{"compound": "stannite-type CuMn₂InSe₄", "space_group": "I-42m, tetragonal", "method": "PBEsol+U", "net magnetic moment [μB/formula unit]": 0.00}
{"compound": "ZnMnGa₄S₈", "space_group": "P-4, tetragonal", "method": "DFT-r2SCAN", "remark": "the magnetic order is undecided", "net magnetic moment [μB per formula unit]": 0.00}
{"compound": "strontium orthogermanate (Sr₂GeO₄)", "space_group": "P2₁/c, monoclinic", "method": "DFT-HSE06", "net moment [μB/formula unit]": 0.00}
{"compound": "Fe₂PtAl₃", "space_group": "P4/mmm, tetragonal", "method": "HLE17", "remark": "other calculations of this phase find no net moment", "magnetic moment per formula unit [μB]": 3.39}
{"compound": "LiCaIr", "space_group": "P6₃/mmc, hexagonal", "method": "DFT-r2SCAN", "net moment [μB per formula unit]": 0.00}
{"compound": "RhV₃O₉", "space_group": "P6₃/mmc, hexagonal", "method": "DFT-r2SCAN", "total spin moment per formula unit [μB]": 0.00}
{"compound": "calcium thioaluminate (CaAl₂S₄)", "space_group": "I-4, tetragonal", "method": "DFT-HSE06", "total spin moment per formula unit [μB]": 0.00}
{"compound": "BaNiGeO₄", "space_group": "P2₁2₁2₁, orthorhombic", "method": "DFT-r2SCAN", "net magnetic moment per formula unit [μB]": 0.00}
{"compound": "OsSb2O7", "space_group": "Pnna", "method": "r²SCAN+rVV10", "magnetic moment [μB/formula unit]": 0.00}
{"compound": "RbAmW₂O₈", "space_group": "C2/c, monoclinic", "method": "DFT-r2SCAN", "magnetic moment [μB per formula unit]": 0.00}
{"compound": "Na6SrBr8", "space_group": "Fm-3m", "method": "DFT-r2SCAN", "magnetic moment [μB per formula unit]": 0.00}
{"compound": "FrRuF₆", "space_group": "R-3m, rhombohedral", "method": "DFT-PBEsol", "remark": "other calculations of this phase find no net moment", "total magnetic moment [μB per formula unit]": 3.00}